DFT-r2SCAN predicts that Ti4ZnGaN2 [P-6m2, No. 187] has a λ at the reflectance dip of 580 nm and a reflectivity at the dip wavelength of 47 %.